First-principles data

formula  space group  functional  result
stannite Cu2ZnGeS4  I-42m  DFT (r2SCAN)  volume of the unit cell 296.3 Å³; number of atoms in the cell 16; volume per atom 18.52 Å³
MgTaPt2  P4/mmm  SevenNet-l3i5 (machine-learned potential)  volume of the unit cell (Z = 1) 67.01 Å³
tetragonal zircon BiVO4  I41/amd  SG4  volume of the unit cell (Z = 4) 342.6 Å³
CsFePdF6  Imma  r2SCAN+U  volume of the unit cell (Z = 4) 605.2 Å³; volume per atom 16.81 Å³
PdNi6Ag3Sn2  P-3m1  DFT (PBEsol)  volume of the unit cell (12 atoms) 164.5 Å³; volume per atom 13.70 Å³
LuAsO4  I41/a  Hartree-Fock  volume of the unit cell 275.7 Å³; number of formula units Z 4
FeCo3  I4/mmm  DFT (PBEsol)  volume of the unit cell 84.99 Å³; number of formula units Z 2; volume per atom 10.62 Å³
β-MoTe2  -  r2SCAN+D3(BJ)  volume of the unit cell 308.5 Å³; number of formula units Z 4; volume per atom 25.71 Å³
Au2Cd  Immm  optB88-vdW  volume of the unit cell (Z = 2) 114.4 Å³
Sc7Cu2Te2  Imm2  r2SCAN+rVV10  volume of the unit cell 480.9 Å³; number of atoms in the cell 22
ZrTa2WC4  C2/m  DFT (r2SCAN)  volume of the unit cell 181.0 Å³; number of formula units Z 2
RbK2Ba3P3  Amm2  r2SCAN+rVV10  volume of the unit cell (18 atoms) 593.6 Å³; volume per atom 32.98 Å³
Hf3TiZn  Cmcm  DFT (r2SCAN)  volume of the unit cell (Z = 4) 393.8 Å³; volume per atom 19.69 Å³
MgScWO4  Imma  r2SCAN+D3(BJ)  volume of the unit cell (Z = 4) 315.2 Å³; volume per atom 11.26 Å³
VMo2  I4/mmm  PET-OMAD-S (machine-learned potential)  volume of the unit cell (Z = 2) 86.83 Å³
MnGe  P6/mmm  DFT (r2SCAN)  volume of the unit cell (6 atoms) 91.32 Å³; volume per atom 15.22 Å³